First-principles data

Q: What does r²SCAN+rVV10, averaged at 300 K give for Li2HgO2 [I4/mmm, tetragonal]?
A: The average effective mass of holes is 1.66 m₀.

Task: estimate the r²SCAN, averaged at 300 K result for NbOI2 (niobium oxide diiodide) [C2, monoclinic].
Answer: average effective mass of holes 2.46 m₀

Q: What does a calculation of effective masses (r²SCAN on HSE06+D3's structure, without spin-orbit coupling) give for 1T-HfS2 [P-3m1]?
A: The average effective mass of holes is 0.66 m₀, the electron density-of-states effective mass is 2.08 m₀, the smallest principal value of the conduction-band effective mass tensor is 0.47 m₀, the maximum directional electron effective mass is 2.42 m₀, the splitting between the lowest and next conduction bands at the conduction band minimum is 3.12 eV and the m*_DOS,h is 1.62 m₀.

Q: What does r²SCAN+rVV10, averaged at 300 K give for KMn2AuP2 [I4mm, tetragonal]?
A: The average effective mass of holes is 0.44 m₀.

Q: What does r²SCAN+rVV10, averaged at 300 K give for SbSeI (antimony selenoiodide) [F-43m, cubic]?
A: The average effective mass of holes is 3.687 m₀.

Task: estimate the r²SCAN, averaged at 300 K result for ZnTiN2 (zinc titanium nitride) [I-42d, tetragonal].
Answer: average effective mass of holes 1.10 m₀

Q: What does r²SCAN+rVV10, averaged at 300 K give for InSn2I5 [I4/mcm, tetragonal]?
A: The average effective mass of holes is 0.72 m₀.

Task: estimate the r²SCAN, averaged at 300 K result for TlAlO2 [R32, rhombohedral].
Answer: average effective mass of holes 1.30 m₀

Task: estimate the r²SCAN+rVV10, averaged at 300 K result for BaAg2Se2 [P-3m1, trigonal].
Answer: average effective mass of holes 0.64 m₀

Q: What does a calculation of effective masses (r²SCAN on HSE06's structure, without spin-orbit coupling) give for AlSbO4 (aluminum antimonate) [Cmmm, orthorhombic]?
A: The average effective mass of holes is 1.38 m₀, the electron density-of-states effective mass is 0.324 m₀, the smallest principal value of the conduction-band effective mass tensor is 0.285 m₀, the maximum directional electron effective mass is 0.424 m₀, the splitting between the lowest and next conduction bands at the conduction band minimum is 3.65 eV and the m*_DOS,h is 1.363 m₀.

Q: What does a calculation of effective masses (r²SCAN on HSE06's structure, without spin-orbit coupling) give for magnesium scandium selenide spinel?
A: The average effective mass of holes is 0.85 m₀, the electron density-of-states effective mass is 0.53 m₀, the smallest principal value of the conduction-band effective mass tensor is 0.57 m₀, the maximum directional electron effective mass is 0.57 m₀, the splitting between the lowest and next conduction bands at the conduction band minimum is 0.21 eV and the m*_DOS,h is 1.99 m₀.

Q: What does r²SCAN, averaged at 300 K give for LiBiO2 [Pccm, orthorhombic]?
A: The average effective mass of holes is 0.99 m₀.

Q: What does a calculation of effective masses (r²SCAN on HSE06's structure, without spin-orbit coupling) give for MgSb2O6 (magnesium antimonate) [P312, trigonal]?
A: The average effective mass of holes is 2.87 m₀, the electron density-of-states effective mass is 0.25 m₀, the smallest principal value of the conduction-band effective mass tensor is 0.25 m₀, the maximum directional electron effective mass is 0.27 m₀, the splitting between the lowest and next conduction bands at the conduction band minimum is 5.00 eV and the m*_DOS,h is 6.84 m₀.

Task: estimate the r²SCAN, averaged at 300 K result for InGa2BO6 [Pnma, orthorhombic].
Answer: average effective mass of holes 4.88 m₀

Task: estimate the a calculation of effective masses (r²SCAN on HSE06+D3's structure, without spin-orbit coupling) result for HfZrSe6 [Pm].
Answer: average effective mass of holes 0.52 m₀, electron density-of-states effective mass 1.47 m₀, smallest principal value of the conduction-band effective mass tensor 0.12 m₀, maximum directional electron effective mass 6.64 m₀, splitting between the lowest and next conduction bands at the conduction band minimum 0.44 eV and m*_DOS,h 1.33 m₀

Task: estimate the r²SCAN, averaged at 300 K result for AlRhO3 [P6_3/mmc, hexagonal].
Answer: average effective mass of holes 6.10 m₀

Task: estimate the r²SCAN, averaged at 300 K result for Bi12ThO20 [I23, cubic].
Answer: average effective mass of holes 1.62 m₀

Task: estimate the r²SCAN+rVV10, averaged at 300 K result for Sr3SnS4 [Pm-3m].
Answer: average effective mass of holes 0.08 m₀

Q: What does r²SCAN+rVV10, averaged at 300 K give for paraelectric antimony sulfoiodide [Pnma, orthorhombic]?
A: The average effective mass of holes is 0.99 m₀.

Q: What does r²SCAN, averaged at 300 K give for ThTe2I2 [P-1, triclinic]?
A: The average effective mass of holes is 1.93 m₀.

Q: What does r²SCAN+rVV10, averaged at 300 K give for Sr2GaNbO6 [I4/m, tetragonal]?
A: The average effective mass of holes is 1.85 m₀.

Task: estimate the r²SCAN, averaged at 300 K result for Tl2MoSe4 [I-42m, tetragonal].
Answer: average effective mass of holes 1.24 m₀

Task: estimate the a calculation of effective masses (r²SCAN on HSE06+D3's structure, without spin-orbit coupling) result for GaAlSe3 [Cmc2_1, orthorhombic].
Answer: average effective mass of holes 0.92 m₀, electron density-of-states effective mass 0.75 m₀, smallest principal value of the conduction-band effective mass tensor 0.28 m₀, maximum directional electron effective mass 1.24 m₀, splitting between the lowest and next conduction bands at the conduction band minimum 0.72 eV and m*_DOS,h 1.55 m₀

Task: estimate the r²SCAN+D4, averaged at 300 K result for Li3(OH)2I [Pmmn, orthorhombic].
Answer: average effective mass of holes 0.83 m₀

Task: estimate the a calculation of effective masses (r²SCAN on HSE06's structure, without spin-orbit coupling) result for CuBeGe2SiAs5 [P1].
Answer: average effective mass of holes 0.25 m₀, electron density-of-states effective mass 0.71 m₀, smallest principal value of the conduction-band effective mass tensor 0.17 m₀, maximum directional electron effective mass 0.45 m₀, splitting between the lowest and next conduction bands at the conduction band minimum 1.37 eV and m*_DOS,h 0.49 m₀

Task: estimate the r²SCAN, averaged at 300 K result for rhombohedral germanium selenide.
Answer: average effective mass of holes 0.12 m₀

Q: What does r²SCAN+rVV10, averaged at 300 K give for ZnBe2I4Br2 [Ibam, orthorhombic]?
A: The average effective mass of holes is 1.66 m₀.

Q: What does r²SCAN+rVV10, averaged at 300 K give for InSeCl [Pmmn]?
A: The average effective mass of holes is 0.65 m₀.

Q: What does a calculation of effective masses (r²SCAN on HSE06's structure, without spin-orbit coupling) give for Ca3GeS4 [R3m]?
A: The average effective mass of holes is 0.25 m₀, the electron density-of-states effective mass is 0.26 m₀, the smallest principal value of the conduction-band effective mass tensor is 0.20 m₀, the maximum directional electron effective mass is 0.34 m₀, the splitting between the lowest and next conduction bands at the conduction band minimum is 0.47 eV and the m*_DOS,h is 0.23 m₀.

Task: estimate the r²SCAN, averaged at 300 K result for CaMg2N2 (calcium magnesium nitride) [P-3m1, trigonal].
Answer: average effective mass of holes 1.21 m₀

Task: estimate the r²SCAN+rVV10, averaged at 300 K result for Si7PH7 [P1, triclinic].
Answer: average effective mass of holes 0.42 m₀

Q: What does a calculation of effective masses (r²SCAN on HSE06's structure, without spin-orbit coupling) give for Na2Ca3AgAs3 [Amm2]?
A: The average effective mass of holes is 0.39 m₀, the electron density-of-states effective mass is 0.14 m₀, the smallest principal value of the conduction-band effective mass tensor is 0.12 m₀, the maximum directional electron effective mass is 0.17 m₀, the splitting between the lowest and next conduction bands at the conduction band minimum is 0.41 eV and the m*_DOS,h is 0.65 m₀.